Calculated properties

formula & space group & method & result \\
\hline
Y-Ru-Ni compound Y$_{2}$RuNi & P4/mmm, #123 & DFT-HSE06 & volume of the unit cell 77.38 Å³; number of formula units Z 1 \\
Ta-Ru compound Ta$_{3}$Ru & Immm, #71 & DFT-r2SCAN & volume of the unit cell 134.1 Å³; number of atoms in the cell 8 \\
Mn2AlB2 MAB phase & Cmmm & MACE-MPA-0 (machine-learned potential) & volume of the unit cell (Z = 2) 90.41 Å³ \\
SrSiN$_{2}$ & I$\bar{4}$2d, #122 & r2SCAN+rVV10 & volume of the unit cell (16 atoms) 208.3 Å³; volume per atom 13.02 Å³ \\